Computed values

r2SCAN predicts that CuCrZrS4 (space group Cm) (at 300 K) has a median mean free path of heat-carrying phonons of 57 nm, a median vg (heat carriers) of 2.8 km s⁻¹ and a κ-weighted median phonon relaxation time of 20 ps.
r2SCAN+U gives MoPO4F (space group C2/m) (at 600 kelvin) a median mean free path of heat-carrying phonons of 5.9 nm, a median vg (heat carriers) of 3.1 km s⁻¹ and a κ-weighted median phonon relaxation time of 1.6 ps.
r2SCAN+U predicts that kosmochlor (CrNaSi2O6) (at 300 kelvin) has a median mean free path of heat-carrying phonons of 42 nm, a median vg (heat carriers) of 4.2 km s⁻¹ and a κ-weighted median phonon relaxation time of 9.8 ps.
r2SCAN predicts that BeNa2B2O5 (space group C2/c) (at 300 kelvin) has a median mean free path of heat-carrying phonons of 8.8 nm, a median vg (heat carriers) of 3.1 km s⁻¹ and a κ-weighted median phonon relaxation time of 2.6 ps.
r2SCAN+rVV10 gives ErSCl (space group Pmmn) (at 300 kelvin) a median mean free path of heat-carrying phonons of 37 nm, a median vg (heat carriers) of 2.1 km s⁻¹ and a κ-weighted median phonon relaxation time of 17 ps.
r2SCAN+rVV10 predicts that BiBa4SbO (space group I4mm) (at 300 kelvin) has a median mean free path of heat-carrying phonons of 17 nm, a median vg (heat carriers) of 1.6 km s⁻¹ and a κ-weighted median phonon relaxation time of 11 ps.
r2SCAN gives Pd2RbO3 (space group R-3m) (at 300 kelvin) a median mean free path of heat-carrying phonons of 18 nm, a median vg (heat carriers) of 2.4 km s⁻¹ and a κ-weighted median phonon relaxation time of 8.0 ps.
r2SCAN gives Cr2AuSe4 (space group Fd-3m) (at 300 kelvin) a median mean free path of heat-carrying phonons of 77 nm, a median vg (heat carriers) of 1.6 km s⁻¹ and a κ-weighted median phonon relaxation time of 41 ps.
r2SCAN gives La2SiO5 (lanthanum oxyorthosilicate) (space group C2/c) (at 600 kelvin) a median mean free path of heat-carrying phonons of 3.6 nm, a median vg (heat carriers) of 2.1 km s⁻¹ and a κ-weighted median phonon relaxation time of 1.5 ps.
r2SCAN+rVV10 predicts that SmRbSe2 (space group R-3m) (at 300 kelvin) has a median mean free path of heat-carrying phonons of 17 nm, a median vg (heat carriers) of 1.7 km s⁻¹ and a κ-weighted median phonon relaxation time of 10 ps.
r2SCAN predicts that NaAl(CO3)(OH)2 (dihydroxyaluminum sodium carbonate) (space group Imma) (at 300 kelvin) has a median mean free path of heat-carrying phonons of 7.9 nm, a median vg (heat carriers) of 3.2 km s⁻¹ and a κ-weighted median phonon relaxation time of 2.4 ps.
r2SCAN+U predicts that NbCoO4 (space group C2/m) (at 600 kelvin) has a median mean free path of heat-carrying phonons of 40 nm, a median vg (heat carriers) of 3.8 km s⁻¹ and a κ-weighted median phonon relaxation time of 8.3 ps.
r2SCAN gives SmEr3S6 (space group P21/m) (at 600 K) a median mean free path of heat-carrying phonons of 17 nm, a median vg (heat carriers) of 2.2 km s⁻¹ and a κ-weighted median phonon relaxation time of 7.9 ps.
r2SCAN predicts that AlNi2Zr2Sb (space group I-42d) (at 600 kelvin) has a median mean free path of heat-carrying phonons of 28 nm, a median vg (heat carriers) of 3.2 km s⁻¹ and a κ-weighted median phonon relaxation time of 7.9 ps.
r2SCAN+U gives Ni2CuTeO6 (space group P1) (at 300 kelvin) a median mean free path of heat-carrying phonons of 51 nm, a median vg (heat carriers) of 3.4 km s⁻¹ and a κ-weighted median phonon relaxation time of 13 ps.
r2SCAN gives AlNaK2O3 (space group Cmme) (at 600 kelvin) a median mean free path of heat-carrying phonons of 3.3 nm, a median vg (heat carriers) of 3.0 km s⁻¹ and a κ-weighted median phonon relaxation time of 1.3 ps.
r2SCAN predicts that ordered Mg0.125Cd0.875O (space group P3m1) (at 300 kelvin) has a median mean free path of heat-carrying phonons of 29 nm, a median vg (heat carriers) of 1.7 km s⁻¹ and a κ-weighted median phonon relaxation time of 15 ps.
r2SCAN predicts that In2S3 (indium sulfide) (space group I41/amd) (at 600 kelvin) has a median mean free path of heat-carrying phonons of 38 nm, a median vg (heat carriers) of 2.4 km s⁻¹ and a κ-weighted median phonon relaxation time of 16 ps.
r2SCAN predicts that Zr3Ca2O8 (space group C2/m) (at 600 kelvin) has a median mean free path of heat-carrying phonons of 19 nm, a median vg (heat carriers) of 3.4 km s⁻¹ and a κ-weighted median phonon relaxation time of 5.2 ps.
r2SCAN+U gives FeLaBa2O6 (space group Fm-3m) (at 300 kelvin) a median mean free path of heat-carrying phonons of 4.8 nm, a median vg (heat carriers) of 2.4 km s⁻¹ and a κ-weighted median phonon relaxation time of 2.6 ps.
r2SCAN+rVV10 gives AlAgGeSe4 (space group I-4) (at 600 kelvin) a median mean free path of heat-carrying phonons of 31 nm, a median vg (heat carriers) of 1.8 km s⁻¹ and a κ-weighted median phonon relaxation time of 15 ps.
r2SCAN gives β-barium metaphosphate (at 300 kelvin) a median mean free path of heat-carrying phonons of 4.5 nm, a median vg (heat carriers) of 2.0 km s⁻¹ and a κ-weighted median phonon relaxation time of 3.0 ps.
r2SCAN gives MnSrOSe (space group P21/m) (at 300 kelvin) a median mean free path of heat-carrying phonons of 18 nm, a median vg (heat carriers) of 1.9 km s⁻¹ and a κ-weighted median phonon relaxation time of 8.2 ps.
r2SCAN+rVV10 gives In2BaAs2 (space group P2/m) (at 300 kelvin) a median mean free path of heat-carrying phonons of 37 nm, a median vg (heat carriers) of 1.8 km s⁻¹ and a κ-weighted median phonon relaxation time of 21 ps.
r2SCAN+rVV10 predicts that ordered Mg0.5Cd0.5Te (space group Pm) (at 300 kelvin) has a median mean free path of heat-carrying phonons of 60 nm, a median vg (heat carriers) of 1.3 km s⁻¹ and a κ-weighted median phonon relaxation time of 41 ps.
r2SCAN predicts that AgYSe2 (space group P212121) (at 300 kelvin) has a median mean free path of heat-carrying phonons of 23 nm, a median vg (heat carriers) of 1.8 km s⁻¹ and a κ-weighted median phonon relaxation time of 14 ps.
r2SCAN+rVV10 gives Sr6TeSe3S2 (space group C2/m) (at 300 kelvin) a median mean free path of heat-carrying phonons of 39 nm, a median vg (heat carriers) of 2.2 km s⁻¹ and a κ-weighted median phonon relaxation time of 17 ps.
r2SCAN gives WGe2 (space group I4/mmm) (at 600 K) a median mean free path of heat-carrying phonons of 13 nm, a median vg (heat carriers) of 2.3 km s⁻¹ and a κ-weighted median phonon relaxation time of 5.4 ps.
r2SCAN+rVV10 predicts that ThSe3 (space group P21/m) (at 300 K) has a median mean free path of heat-carrying phonons of 33 nm, a median vg (heat carriers) of 1.4 km s⁻¹ and a κ-weighted median phonon relaxation time of 21 ps.
r2SCAN+rVV10 gives GaGeSb (space group P-3m1) (at 300 kelvin) a median mean free path of heat-carrying phonons of 220 nm, a median vg (heat carriers) of 2.3 km s⁻¹ and a κ-weighted median phonon relaxation time of 89 ps.
r2SCAN+rVV10 gives Mg2Ga2S5 (space group P-3m1) (at 300 K) a median mean free path of heat-carrying phonons of 42 nm, a median vg (heat carriers) of 2.8 km s⁻¹ and a κ-weighted median phonon relaxation time of 15 ps.
r2SCAN+rVV10 predicts that AlSbO3 (space group R-3) (at 300 kelvin) has a median mean free path of heat-carrying phonons of 230 nm, a median vg (heat carriers) of 3.5 km s⁻¹ and a κ-weighted median phonon relaxation time of 49 ps.